First-principles data

At the LDA level, tetragonal PbAlS2F (space group No. 123) shows a unit cell volume (5 atoms) of 83.74 Å³.

At the r2SCAN+U level, RbMnHfF7 (space group Cmcm) shows a unit cell volume (Z = 4) of 602.8 Å³ and a volume per atom of 15.07 Å³.

At the PBE level, trigonal HfTaVN3 (space group No. 156) shows a volume of the conventional unit cell (Z = 1) of 62.69 Å³ and a volume per atom of 10.45 Å³.

According to PET-OMat-S (machine-learned potential), cubic CrFeCoSn (space group No. 216) has a conventional cell volume of 213.3 Å³ and a number of formula units Z of 4.

At the PBE+D3(BJ) level, wurtzite CdTe (space group P63mc) shows a cell volume V (4 atoms) of 137.2 Å³.

At the r²SCAN level, hexagonal CaAl2O4 shows a volume of the conventional unit cell (42 atoms) of 535.9 Å³.

According to r²SCAN, Ca2MgO3 (space group P-3m1) has a volume of the unit cell (Z = 1) of 73.50 Å³.

According to r²SCAN, tetragonal K4Au2O (space group No. 139) has a unit cell volume of 448.3 Å³ and a number of formula units Z of 2.

At the PBE level, orthorhombic ordered Ge0.7Si0.3 (space group No. 44) shows a unit cell volume of 456.0 Å³ and a number of atoms in the cell of 20.

At the r²SCAN level, trigonal ScAl3N4 (space group No. 156) shows a conventional cell volume of 91.05 Å³ and a number of formula units Z of 1.

At the r2SCAN+rVV10 level, orthorhombic BaCuVSe4 (space group No. 40) shows a cell volume V (Z = 4) of 761.9 Å³ and a volume per atom of 27.21 Å³.

At the HSE06 level, InAl3P4 (space group P63mc) shows a volume of the conventional unit cell of 346.9 Å³ and a number of formula units Z of 2.

At the HSE06 level, monoclinic Li2CaI4 (space group No. 12) shows a volume of the unit cell of 524.1 Å³ and a number of atoms in the cell of 14.

According to MS-PBEl, tetragonal ScTiP (space group No. 129) has a conventional cell volume (Z = 2) of 101.1 Å³ and a volume per atom of 16.85 Å³.

According to PBEsol, monoclinic Cu3SbTe3Se (space group No. 8) has a unit cell volume of 414.2 Å³ and a number of formula units Z of 2.

At the MS0 level, cubic Co3NiMn4 (space group No. 229) shows a unit-cell volume (Z = 2) of 184.8 Å³ and a volume per atom of 11.55 Å³.

According to MACE-MPA-0 (machine-learned potential), cubic K2TaNbO6 (space group No. 225) has a conventional cell volume of 528.8 Å³ and a number of formula units Z of 4.

According to PET-OMat-S+D3(BJ) (machine-learned potential), monoclinic As2Se3 (space group No. 12) has a volume of the unit cell of 464.6 Å³ and a number of atoms in the cell of 20.

At the PBEsol level, rhombohedral TlTaF6 (space group No. 166) shows a unit cell volume (hexagonal axes) of 423.8 Å³ and a number of formula units Z of 3.

At the LDA level, hexagonal KNaS (space group No. 194) (remark: doubtful: it relaxed to a cell whose proportions differ from the given one's by over 8%) shows a volume of the conventional unit cell of 138.4 Å³ and a number of atoms in the cell of 6.

According to PET-MAD-S 1.6 (machine-learned potential), high quartz (SiO2) has a conventional cell volume of 123.0 Å³, a number of atoms in the cell of 9 and a volume per atom of 13.67 Å³.

At the SevenNet-0 (machine-learned potential) level, zinc-blende GeC (space group No. 216) shows a volume of the conventional unit cell (Z = 4) of 97.40 Å³ and a volume per atom of 12.17 Å³.

At the PET-OMat-S (machine-learned potential) level, tetragonal Co3Ga (space group No. 139) shows a unit cell volume (8 atoms) of 91.50 Å³.

At the PBEsol level, ScBiO3 (space group Cc) shows a cell volume V of 539.1 Å³ and a number of formula units Z of 8.